First-principles data

formula  symmetry  case  functional  remark  result  lab value
Y2Mn2B2C  C2/m  -  r²SCAN  -  C11 266 GPa; C12 57.6 GPa; C13 58.5 GPa; C22 232 GPa; C23 85.3 GPa; C33 232 GPa  -
single-layer ZrS3 on a RhTe2 electrode  -  -  r2SCAN+rVV10 with HSE06 band edges  this method failed a lab check: a barrier's change between two contacts, against spectra  Schottky barrier Φ_n 0.555 eV; Schottky barrier Φ_p 1.469 eV  -
intermetallic SrMg2Ag4Al  R-3m  -  r²SCAN  metallic, and in good metals electrons carry most of the heat  Pugh ratio (K/G) 2.35; longitudinal speed of sound 3.74 km s⁻¹; transverse sound velocity 1.95 km s⁻¹; average speed of sound 2.18 km s⁻¹; θ_Debye 233 K; lower limit of lattice thermal conductivity 0.55 W/m·K  -
Sc2Rh6B  Fm-3m  -  r2SCAN with the coupling to phonons  -  Sommerfeld coefficient γ (r2SCAN, SOC-corrected where applicable) 15.93 mJ/(mol K²)  -
intermetallic TcFe2Co  Cmcm  -  GGA-PBEsol  -  compression modulus 322 GPa  -
intermetallic YMnPt6  P4/mmm  -  r²SCAN  -  local magnetic moment on Mn 4.14 μB  -
CeGdO2I2  P4mm  -  r2SCAN+rVV10  -  energy above hull (E_hull) 8 meV/atom; cohesive energy per atom 5.86 eV atom⁻¹; ρ 6.49 g/cm³; energy of formation including the spin-orbit interaction -2.976 eV atom⁻¹  -
Ag3CrS4 (silver chromium sulfide)  I-42m  -  r²SCAN  -  magnetic moment per atom 0.12 μB/atom  -
Mg2IrPt9  P4/mmm  -  r2SCAN with spin–orbit coupling  -  MCA constant 3.01 MJ/m³; anisotropy energy E_ani 3.4 meV per magnetic atom; spin contribution to the magnetization 0.10 T  -
Ba8Au2Si (barium gold silicide)  Cm  -  r²SCAN  -  NN Ba–Au separation 3.25 Å; NN Ba–Si separation 3.31 Å  -
beta-HgS  -  -  vdW-DF3-opt1  -  G_Hill 13.26 GPa; aggregate Young's modulus Y (VRH) 36.99 GPa; E − E(P3221) 34.07 meV/atom; Hill-averaged Poisson ratio 0.395; polycrystalline longitudinal sound velocity 3.194 km s⁻¹; transverse wave speed c_T in a polycrystalline solid 1.333 km s⁻¹  HgS (cinnabar, P3121): longitudinal speed of sound 2.4 km/s, transverse speed of sound 1.27 km/s
SnB5O7F3  Cmc21  -  HSE  -  theoretical smallest direct band-gap energy E_g,dir 6.45 eV; theoretical electronic band gap E_g with SOC included 6.15 eV; theoretical SOC-corrected minimum direct gap 6.24 eV  -
BN  F-43m  C on B's site next to C on B's site  HSE  some electrons of C_B–C_B(-4) may be the host's own; C_B–C_B(-4) may not be converged  metastable (3-/4-) charge transition level above the VBM 5.10 eV; metastable (3-/4-) charge transition level below the CBM 0.69 eV  -
ordered Mg0.8Cd0.2Te  P3m1  -  r2SCAN and r2SCAN+rVV10  -  max. EO coefficient r_ij 1.80 pm/V; maximum electro-optic figure of merit n³r 22.4 pm/V; largest electro-optic n³r normalised to the permittivity along the field 2.91 pm/V  -
RbKMgSnTe4  I222  -  r²SCAN  -  ρ 4.477 g/cm³; mean nearest-neighbour (NN) spacing 3.012 Å; unit cell dimension a 7.353 Å; lattice constant b 8.848 Å; unit-cell parameter c 8.871 Å; average distance from K to its 10 nearest neighbors 3.750 Å  -
intermetallic OsIn3  P42/mnm  -  PET-OMAD-S (machine-learned potential)  -  G_Hill 58.47 GPa; aggregate Young's modulus Y (VRH) 148.2 GPa; elastic modulus C11 183.8 GPa; elastic modulus C12 74.09 GPa; elastic modulus C13 77.96 GPa; elastic modulus C33 137.6 GPa  -
Ac16Ga8AsN23  P2  -  r2SCAN+rVV10  -  modulus of rigidity 52 GPa; Young's modulus of elasticity 136 GPa  -
CoAuO2  R-3m  -  r2SCAN+U  -  conduction-band effective mass 0.79 m_e  -
Sr2OI2  Ibam  Te_I defect, 1 out of 12  GGA-PBEsol  -  ΔE_sub 2.28 eV  -
intermetallic NbWIr6  P-6m2  neutral Vac_Ir defect (site 1 of 2), 24-atom supercell, referenced to the pure elements  GGA-PBEsol  -  ΔE_f 2.99 eV  -
In2Se3 (indium selenide)  Cc  Br_Se defect, under growth conditions most conducive to the defect, on the 4a site at (0.12, 0.42, 0.35)  r2SCAN+rVV10 with HSE06 band edges  -  energy of defect formation with the Fermi level at the gap centre 0.19 eV  -
Th6IrCl15 (thorium iridium chloride)  Im-3m  -  r2SCAN+rVV10  -  heat of formation -2.31 eV atom⁻¹  -
Ba2IBr3  P-4m2  -  HSE  doubtful: it includes the strain energy of another functional's geometry  heat of formation -2.40 eV atom⁻¹  -
CaLaMgNbO6  Cm  -  r²SCAN  -  oxygen 2p occupation number per atom 5.0; centroid of the occupied O 2p PDOS (E_VBM = 0) -1.69 eV  -